First-principles data

crystal & symmetry & functional & result \\
\hline
Ag₃K₄NaO₄ & I-42m, tetragonal & GGA-PBEsol & unit-cell volume (Z = 2) 400.5 Å³ \\
AgAlCo₃ & R3m, rhombohedral & BEEF-vdW & unit-cell volume (hexagonal axes, Z = 3) 197.4 Å³; volume per atom 13.16 Å³ \\
1T-TaTe2 & P-3m1 & r2SCAN+D3(BJ) & unit-cell volume (3 atoms) 81.58 Å³ \\
Au₂Cu & I4/mmm, tetragonal & r²SCAN & unit-cell volume 93.39 Å³; number of formula units Z 2; volume per atom 15.57 Å³ \\
ZnSeO₃ (zinc selenite) & Pbca, orthorhombic & r²SCAN & unit-cell volume 540.4 Å³; number of atoms in the cell 40 \\
AuGa₂InLa & Imm2, orthorhombic & HSE & unit-cell volume 221.9 Å³; number of atoms in the cell 10 \\
Pb₃Si₅ & R3m, rhombohedral & MS-PBEl & unit-cell volume (hexagonal axes, Z = 3) 655.1 Å³ \\
Mn22SiC6 & Fm-3m & r²SCAN & unit-cell volume 1221 Å³; number of atoms in the cell 116 \\